DFT results

Compound, Space group, System, Functional, Remark, Result
SnSiP2, I-42d, -, HSE06 hybrid DFT, -, "near-Fermi-level density of states (DOS, window half-width ≈ 0.2 eV) 0.041 states/eV per atom"
LaZn2GaGe (010), #44, t_film = 8.6 Å, HSE06 hybrid DFT, doubtful, "near-Fermi-level density of states (DOS, window half-width ≈ 0.2 eV) 0.397 states/eV per atom"
LaRh2Si2N, I4/mmm, +3% biaxial strain in the (100) plane, r2SCAN meta-GGA, -, "near-Fermi-level density of states (DOS, window half-width ≈ 0.2 eV) 0.375 states/eV per atom; energy relative to the unstrained structure 24.18 meV/atom; ⟨σ_∥⟩ (tension positive) 7.877 GPa"
RuPt4NiAl4, #38, -, HSE12s, -, "near-Fermi-level density of states (DOS, window half-width ≈ 0.2 eV) 0.276 states/eV per atom; spin polarization ratio near the Fermi energy -8.62 %; maximum local spin moment 1.131 μ_B"